Ta2MoIr (Fm-3m) / r2SCAN / E_above_hull 31 meV/atom / cohesive energy 7.61 eV/atom / DOS at EF 0.69 per eV per atom / band value of the electronic specific heat coefficient 6.52 mJ/(mol K²) / ρ_calc 16.6 g/cm^3 / formation energy per atom including spin-orbit coupling -0.465 eV/atom
Cs3In2I7 (No. 139) / r²SCAN+rVV10 / E_above_hull 25 meV/atom / cohesive energy 2.68 eV/atom / DOS at EF 0.15 per eV per atom / band value of the electronic specific heat coefficient 4.4 mJ/(mol K²) / ρ_calc 4.51 g/cm^3 / formation energy per atom including spin-orbit coupling -1.183 eV/atom
Nb2V3Ir (No. 194) / r2SCAN / E_above_hull 27 meV/atom / cohesive energy 6.04 eV/atom / DOS at EF 0.89 per eV per atom / band value of the electronic specific heat coefficient 12.66 mJ/(mol K²) / ρ_calc 9.67 g/cm^3 / formation energy per atom including spin-orbit coupling -0.383 eV/atom
Ni5RhPt6 (No. 71) / r2SCAN / E_above_hull 8 meV/atom / cohesive energy 5.34 eV/atom / DOS at EF 0.87 per eV per atom / band value of the electronic specific heat coefficient 24.5 mJ/(mol K²) / ρ_calc 16.19 g/cm^3 / formation energy per atom including spin-orbit coupling -0.104 eV/atom
Ti6CoSn2 (No. 189) / r2SCAN / E_above_hull 36 meV/atom / cohesive energy 4.71 eV/atom / DOS at EF 0.51 per eV per atom / band value of the electronic specific heat coefficient 10.80 mJ/(mol K²) / ρ_calc 6.15 g/cm^3 / formation energy per atom including spin-orbit coupling -0.335 eV/atom
Sc4Ni3Pt (R-3m) / r2SCAN / E_above_hull 5 meV/atom / cohesive energy 5.16 eV/atom / DOS at EF 0.67 per eV per atom / band value of the electronic specific heat coefficient 12.56 mJ/(mol K²) / ρ_calc 7.08 g/cm^3 / formation energy per atom including spin-orbit coupling -0.683 eV/atom
Ag3Se2 (Fdd2) / r2SCAN / E_above_hull 69 meV/atom / cohesive energy 2.79 eV/atom / DOS at EF 0.50 per eV per atom / band value of the electronic specific heat coefficient 5.90 mJ/(mol K²) / ρ_calc 7.21 g/cm^3
MoPt12Ga3 (No. 123) / r2SCAN / E_above_hull 17 meV/atom / cohesive energy 5.57 eV/atom / DOS at EF 0.53 per eV per atom / band value of the electronic specific heat coefficient 19.8 mJ/(mol K²) / ρ_calc 18.25 g/cm^3 / formation energy per atom including spin-orbit coupling -0.397 eV/atom
Ba3Pd3Ga8 (No. 71) / r2SCAN / E_above_hull 63 meV/atom / cohesive energy 3.51 eV/atom / DOS at EF 0.26 per eV per atom / band value of the electronic specific heat coefficient 8.5 mJ/(mol K²) / ρ_calc 6.77 g/cm^3
Ca4Pt2Cu (R-3m) / r2SCAN / E_above_hull 67 meV/atom / cohesive energy 4.01 eV/atom / DOS at EF 0.39 per eV per atom / band value of the electronic specific heat coefficient 6.44 mJ/(mol K²) / ρ_calc 6.06 g/cm^3 / formation energy per atom including spin-orbit coupling -0.612 eV/atom
Ba3Ga2Al3 (Cmcm) / r2SCAN / E_above_hull 46 meV/atom / cohesive energy 3.20 eV/atom / DOS at EF 0.43 per eV per atom / band value of the electronic specific heat coefficient 8.08 mJ/(mol K²) / ρ_calc 4.38 g/cm^3
Sr2MgAg2Zn (No. 72) / r2SCAN / E_above_hull 48 meV/atom / cohesive energy 2.29 eV/atom / DOS at EF 0.62 per eV per atom / band value of the electronic specific heat coefficient 8.70 mJ/(mol K²) / ρ_calc 4.91 g/cm^3
Eu2SnO4 (No. 55) / r2SCAN / E_above_hull 122 meV/atom / cohesive energy 5.32 eV/atom / DOS at EF 0.53 per eV per atom / band value of the electronic specific heat coefficient 8.82 mJ/(mol K²) / ρ_calc 7.94 g/cm^3 / formation energy per atom including spin-orbit coupling -2.612 eV/atom
KV4O8 (I4/m) / r2SCAN / E_above_hull 12 meV/atom / cohesive energy 5.87 eV/atom / DOS at EF 0.36 per eV per atom / band value of the electronic specific heat coefficient 11.0 mJ/(mol K²) / ρ_calc 4.28 g/cm^3
Hf2CuAs (No. 11) / r2SCAN / E_above_hull 9 meV/atom / cohesive energy 5.57 eV/atom / DOS at EF 0.52 per eV per atom / band value of the electronic specific heat coefficient 4.88 mJ/(mol K²) / ρ_calc 11.84 g/cm^3 / formation energy per atom including spin-orbit coupling -0.700 eV/atom
Ca4Sn2N (No. 141) / r2SCAN / E_above_hull 68 meV/atom / cohesive energy 3.66 eV/atom / DOS at EF 0.49 per eV per atom / band value of the electronic specific heat coefficient 8.05 mJ/(mol K²) / ρ_calc 3.98 g/cm^3 / formation energy per atom including spin-orbit coupling -0.857 eV/atom
BaSrPtO4 (No. 107) / r2SCAN / E_above_hull 73 meV/atom / cohesive energy 5.03 eV/atom / DOS at EF 0.10 per eV per atom / band value of the electronic specific heat coefficient 1.61 mJ/(mol K²) / ρ_calc 7.77 g/cm^3 / formation energy per atom including spin-orbit coupling -2.061 eV/atom
NbV2 (Fd-3m) / r2SCAN / E_above_hull 14 meV/atom / cohesive energy 5.31 eV/atom / DOS at EF 1.80 per eV per atom / band value of the electronic specific heat coefficient 12.75 mJ/(mol K²) / ρ_calc 7.15 g/cm^3
Sr4LaY3Te8 (R-3m) / r²SCAN+rVV10 / E_above_hull 44 meV/atom / cohesive energy 4.61 eV/atom / DOS at EF 0.43 per eV per atom / band value of the electronic specific heat coefficient 16.2 mJ/(mol K²) / ρ_calc 5.59 g/cm^3 / formation energy per atom including spin-orbit coupling -1.790 eV/atom
Ti3Ir2Pt (No. 65) / r2SCAN / E_above_hull 38 meV/atom / cohesive energy 6.60 eV/atom / DOS at EF 0.79 per eV per atom / band value of the electronic specific heat coefficient 11.22 mJ/(mol K²) / ρ_calc 13.32 g/cm^3 / formation energy per atom including spin-orbit coupling -0.927 eV/atom
Sc14ZrNb (No. 38) / r2SCAN / E_above_hull 79 meV/atom / cohesive energy 4.20 eV/atom / DOS at EF 0.87 per eV per atom / band value of the electronic specific heat coefficient 32.6 mJ/(mol K²) / ρ_calc 3.49 g/cm^3
Zr2AlSn (No. 11) / r2SCAN / E_above_hull 89 meV/atom / cohesive energy 5.11 eV/atom / DOS at EF 0.46 per eV per atom / band value of the electronic specific heat coefficient 4.36 mJ/(mol K²) / ρ_calc 6.36 g/cm^3 / formation energy per atom including spin-orbit coupling -0.556 eV/atom
La4Ir2Cu (C2/m) / r2SCAN / E_above_hull 25 meV/atom / cohesive energy 5.42 eV/atom / DOS at EF 0.76 per eV per atom / band value of the electronic specific heat coefficient 12.60 mJ/(mol K²) / ρ_calc 8.21 g/cm^3 / formation energy per atom including spin-orbit coupling -0.560 eV/atom
LaIrIn5 (No. 123) / r2SCAN / E_above_hull 0.0 meV/atom / cohesive energy 3.83 eV/atom / DOS at EF 0.33 per eV per atom / band value of the electronic specific heat coefficient 5.39 mJ/(mol K²) / ρ_calc 8.87 g/cm^3 / formation energy per atom including spin-orbit coupling -0.532 eV/atom